First-principles data

Calculations on MnCu2Te2 (space group F-43m) with DFT-r2SCAN yield a net spin moment of 0.00 Bohr magnetons per atom.